DFT results

We ran PET-OMAD-S (machine-learned potential) on Sr2Cu intermetallic in No. 139 and found that its unit-cell volume is 200.0 Å³, its number of atoms in the cell is 6 and its volume per atom is 33.33 Å³. When HfPdGe in F-43m is calculated with PBEsol, the unit-cell volume is 224.0 Å³ and the number of atoms in the cell is 12. We ran r²SCAN on Ti4AuAl11 intermetallic in No. 139 and found that its unit-cell volume is 495.0 Å³, its number of atoms in the cell is 32 and its volume per atom is 15.47 Å³. When yttrium palladium silicide (YPdSi) in No. 59 is calculated with r²SCAN, the unit-cell volume (Z = 8) is 449.8 Å³. When MoSeTe in R3m is calculated with PET-OMat-S+D3(BJ) (machine-learned potential), the unit-cell volume (hexagonal axes) is 195.2 Å³, the number of formula units Z is 3 and the volume per atom is 21.69 Å³. When potassium copper zirconium selenide (KCuZrSe3) in No. 63 is calculated with r²SCAN, the unit-cell volume is 583.7 Å³ and the number of atoms in the cell is 24. We ran SevenNet-0 (machine-learned potential) on α-magnesium bismuthide and found that its unit-cell volume is 145.6 Å³ and its number of atoms in the cell is 5. When barium indium phosphide (BaIn2P2) in No. 166 is calculated with PET-OMat-S (machine-learned potential), the unit-cell volume (hexagonal axes, Z = 3) is 431.2 Å³ and the volume per atom is 28.75 Å³. We ran MACE-MPA-0 (machine-learned potential) on ruthenium iridium silicide (RuIrSi4) in No. 166 and found that its unit-cell volume (hexagonal axes) is 279.3 Å³ and its number of atoms in the cell is 18. When rocksalt titanium carbide is calculated with PBE, the unit-cell volume (8 atoms) is 81.52 Å³ and the volume per atom is 10.19 Å³. We ran PET-OMat-S (machine-learned potential) on Cd2S2SeZn in No. 44 and found that its unit-cell volume (12 atoms) is 302.5 Å³. We ran PET-OMat-S (machine-learned potential) on titanium iridium nitride (Ti2IrN) in No. 166 and found that its unit-cell volume (hexagonal axes) is 149.9 Å³, its number of formula units Z is 3 and its volume per atom is 12.49 Å³.